Calculated properties

- C₁₆H₂₀ClNO₂ [P1̄, triclinic]: r²SCAN+rVV10 first-neighbor distance r(H–N) 1.06 Å, first-neighbor distance r(C–H) 1.08 Å, nearest-neighbour spacing d(C–C) 1.37 Å, first-neighbor distance r(C–O) 1.37 Å, first-neighbor distance r(H–Cl) 1.92 Å
- ZrNi₁₅Zn₄ [P4/mmm, tetragonal]: r2SCAN nearest-neighbour spacing d(Ni–Ni) 2.48 Å, first-neighbor distance r(Ni–Zn) 2.48 Å, first-neighbor distance r(Zr–Ni) 2.54 Å
- Ag₃CrBr₂Cl₆ [C2/m, monoclinic]: r²SCAN+U first-neighbor distance r(Cr–Cl) 2.33 Å, first-neighbor distance r(Ag–Cl) 2.59 Å, first-neighbor distance r(Ag–Br) 2.64 Å
- Sr₂PdGa₅ [Cmcm, orthorhombic]: r2SCAN first-neighbor distance r(Pd–Ga) 2.52 Å, nearest-neighbour spacing d(Ga–Ga) 2.60 Å, first-neighbor distance r(Sr–Ga) 3.19 Å
- PbC₁₂N₄H₁₀Br₂ [P1̄, triclinic]: r²SCAN+rVV10 first-neighbor distance r(C–H) 1.08 Å, first-neighbor distance r(C–N) 1.29 Å, nearest-neighbour spacing d(C–C) 1.38 Å, first-neighbor distance r(Pb–N) 2.67 Å, first-neighbor distance r(H–Br) 2.79 Å
- BaCaNi [C2/m, monoclinic]: r²SCAN+rVV10 nearest-neighbour spacing d(Ni–Ni) 2.33 Å, first-neighbor distance r(Ca–Ni) 2.86 Å, first-neighbor distance r(Ba–Ni) 3.11 Å
- LaPdGe3 [I4mm]: r2SCAN first-neighbor distance r(Pd–Ge) 2.47 Å, first-neighbor distance r(La–Ge) 3.28 Å
- Mn₂Pd₈P [Immm, orthorhombic]: r2SCAN first-neighbor distance r(Pd–P) 2.27 Å, first-neighbor distance r(Mn–Pd) 2.71 Å, nearest-neighbour spacing d(Pd–Pd) 2.71 Å